## Ba2PtH4 (space group I4/mmm), fixed Sr2PtH4 cell
r²SCAN results
remark: doubtful: two programs disagree under PBEsol
mean electronic relative permittivity: 7.058
long-wavelength refractive index (mean over directions): 2.657
birefringence (extraordinary less ordinary index): -0.209

## Rb2TeI2Br4 (space group I4/m)
r²SCAN+rVV10 results
energy above hull: 4 meV/atom
cohesive energy: 2.53 eV/atom
density: 4.35 g/cm³
formation energy with spin-orbit coupling: -1.073 eV/atom

## Ni3Pt (space group I4/mmm)
r²SCAN results
thermal expansion at 300 K (a): 10.8 ppm/K
thermal expansion at 300 K (b): 10.8 ppm/K
thermal expansion at 300 K (c): 11.9 ppm/K

## Sr3PdAs4 (space group Immm), +1.2% biaxial strain parallel to (001)
HSE results
energy relative to the unstrained cell: 2.275 meV/atom
mean in-plane stress, positive in tension: 1.110 GPa

## Tl2Sc2Bi2S (space group I4/mmm)
PET-OMat-S (machine-learned potential) results
remark: doubtful: it includes the strain energy of another functional's geometry
energy of formation: -0.7 eV per atom

## PdAuZn2 (space group P4/mmm)
r²SCAN results
states at the Fermi level: 0.32 per eV per atom

## LaY3Cu2 (space group P4/mmm)
r²SCAN results
states at the Fermi level per eV per atom of its element (La 5d): 1.57
states at the Fermi level per eV per atom of its element (La 4f): 0.17
states at the Fermi level per eV per atom of its element (Y 4d): 0.94
states at the Fermi level per eV per atom of its element (Cu 3d): 0.10

## ErNiIn (space group P-62m)
r²SCAN results
electrons per atom (filled shells, Er 5d): 2.2
band centre from the Fermi level (filled shells, Er 5d): -2.17 eV
electrons per atom (filled shells, Ni 3d): 8.9
band centre from the Fermi level (filled shells, Ni 3d): -1.65 eV
electrons per atom (filled shells, In 5s): 1.1
band centre from the Fermi level (filled shells, In 5s): -5.98 eV

## zincblende boron nitride, F hopping between interstitial positions, charge state +1
RPA+ on HSE06's orbitals results
remark: r2SCAN's barrier changed by +0.38 eV from the smaller supercell to the larger, so it may not be converged in the cell's size; r2SCAN's value in the smaller cell, where this and the later corrections are taken, differs from the larger cell's by 0.23 eV; The program warned of gap_may_close; this method missed its lab check
migration barrier (in all three dimensions): 1.85 eV

## SnI2Cl2 (space group C2/c)
r²SCAN+rVV10 results
bulk modulus: 7 GPa

## Ca2PdH4 (space group I4/mmm)
HSE results
lowest optical phonon at the zone centre (negative if imaginary): 114.8 cm⁻¹

## ordered Ba0.5Ca0.5Se (space group P63/mmc)
HSE results
volume: 31 Å³ per atom

## GaMo2O6 (space group P42/mnm)
r²SCAN results
energy of formation: -2.1 eV per atom

## BaSr2CrF8 (space group P-1), (110) surface, 3.5 Å film
r²SCAN results
surface energy: 0.4 J/m²

## CsTlB2Cl8 (space group R-3)
r²SCAN+rVV10 results
field gradient Vzz (Cs): -2.67 ×10²¹ V/m²
field gradient's asymmetry (Cs): 0.00
quadrupole coupling size (Cs): 0.221 MHz
highest NQR line (Cs): 0.047 MHz
field gradient Vzz (Tl): 0.52 ×10²¹ V/m²
field gradient's asymmetry (Tl): 0.00

## SrBi2O6 (space group P-31m), +3% biaxial strain in the (10-10) plane
PET-MAD-S 1.6 (machine-learned potential) results
energy relative to the unstrained cell: 11.61 meV/atom
mean in-plane stress, positive in tension: 3.481 GPa

## ZrP5 (space group P21/m)
r²SCAN results
volume: 18 Å³ per atom

## Ga2AlB2As5 (space group R3m), R3m order with 30% unlike pairs
SevenNet-0 (machine-learned potential) results
energy of formation: -0.1 eV per atom

## CuCr4GeS8 (space group F-43m)
r²SCAN results
states at the Fermi level per eV per atom of its element (Cu 3d): 0.010
states at the Fermi level per eV per atom of its element (Cr 3d): 0.11
states at the Fermi level per eV per atom of its element (Ge 4s): 0.32
states at the Fermi level per eV per atom of its element (Ge 4p): 0.029
states at the Fermi level per eV per atom of its element (S 3p): 0.074

## Zr6Os7Al16 (space group Fm-3m)
r²SCAN results
interband ε2 (0.5 eV): 95
interband ε2 (0.75 eV): 78
interband ε2 (1 eV): 43
interband ε2 (1.25 eV): 28
interband ε2 (1.5 eV): 19
interband ε2 (2 eV): 19

## K2PuNb3O12 (space group R-3m)
r²SCAN results
hole mass (in the ab plane): 4.5 m_e
hole mass (along c): 2.2 m_e

## Ta4Ga2C (space group Pbam)
r²SCAN results
elastic constant (C11): 337 GPa
elastic constant (C12): 152 GPa
elastic constant (C13): 133 GPa
elastic constant (C22): 342 GPa
elastic constant (C23): 106 GPa
elastic constant (C33): 348 GPa

## AuInTe4 (space group C2/m)
GGA-PBEsol results
lowest optical phonon at the zone centre (negative if imaginary): -41.21 cm⁻¹

## Ca2Pd4GeP3 (space group P-4m2)
r²SCAN results
plasma frequency: 4.37 eV
rms Fermi velocity: 5.19 ×10⁵ m/s
resistivity times mean free path: 14.1 ×10⁻¹⁶ Ω m²
lowest plasma frequency: 4.10 eV
highest plasma frequency: 4.49 eV
resistivity times mean free path along best axis: 13.0 ×10⁻¹⁶ Ω m²